DFT-r2SCAN predicts that TaPt2 (Cmcm, no. 63) has a Fermi-level density of states of 0.35 per eV per atom.

r²SCAN+rVV10 predicts that Sb8S3 (R-3m) has a Fermi-level density of states of 0.053 per eV per atom.